First-principles data

Task: estimate the r²SCAN+rVV10 result for a film of Zr (0001) (P6₃/mmc) on Ti (0001) (P6₃/mmc).
Answer: ideal work of separation 3.88 J/m^2, closest atomic contact across the interface 2.73 Å and V_CPD -0.352 eV

Task: estimate the r²SCAN+rVV10 result for P-3m1 BaMg2Sb2(0001) on R3m InSe(0001).
Answer: ideal work of separation 0.32 J/m^2, closest atomic contact across the interface 3.06 Å and dipole potential step across the interface -0.30 eV

Q: What does r²SCAN+rVV10 give for Cmcm TaB(001) on Fm-3m ZrC(100)?
A: The ideal work of separation is 2.97 J/m^2, the closest atomic contact across the interface is 1.53 Å and the V_CPD is -0.42 eV.

Task: estimate the r²SCAN+rVV10 result for a film of GaSb (110) (F4̄3m) on ScCl₃ (0001) (R3̄).
Answer: ideal work of separation 0.145 J/m^2, closest atomic contact across the interface 3.68 Å and dipole potential step across the interface 0.0114 eV

Q: What does r²SCAN+rVV10 give for R-3c GaF3(01-12) on R-3c InBO3(10-11)?
A: The ideal work of separation is 1.08 J/m^2, the closest atomic contact across the interface is 1.86 Å and the dipole potential step across the interface is 1.96 eV.

Task: estimate the r²SCAN+rVV10 result for Pca21 HfO2(110) on F-43m ZnTe(110).
Answer: ideal work of separation 0.722 J/m^2, closest atomic contact across the interface 1.90 Å and dipole potential step across the interface -1.31 eV

Task: estimate the r²SCAN+rVV10 result for Pnnm RuP2(010) on I-42d AgAlSe2(103).
Answer: ideal work of separation 1.17 J/m^2, closest atomic contact across the interface 2.32 Å and dipole potential step across the interface -0.137 eV

Q: What does r²SCAN+rVV10 give for a film of GaBO₃ (101̄1) (R3̄c) on GeTe (100) (Fm3̄m)?
A: The ideal work of separation is 0.41 J/m^2, the closest atomic contact across the interface is 1.84 Å and the dipole potential step across the interface is -0.07 eV.

Q: What does r²SCAN+rVV10 give for a film of Rb₂PtS₂ (001) (Immm) on CaSb₂O₆ (101̄2) (P3̄1m)?
A: The ideal work of separation is 0.704 J/m^2, the closest atomic contact across the interface is 2.69 Å and the dipole potential step across the interface is -2.88 eV.

Task: estimate the r²SCAN+rVV10 result for a film of NbN (100) (Fm3̄m) on NaF (100) (Fm3̄m) (remark: this method failed a lab check: work of separation).
Answer: ideal work of separation 1.38 J/m^2

Q: What does r²SCAN+rVV10 give for a film of MoP (101̄0) (P6̄m2) on Cu₂MgSiS₄ (110) (Pmn2₁) (remark: this method failed a lab check: work of separation)?
A: The ideal work of separation is 0.61 J/m^2.

Task: estimate the r²SCAN+rVV10 result for CuZn(110) on Na2O(111) (antifluorite structure) (remark: this method failed a lab check: a work of adhesion's change between two substrates).
Answer: ideal work of separation 0.51 J/m^2, work of adhesion (capped at twice the metal surface energy) 0.51 J/m^2 and equilibrium contact angle 133 deg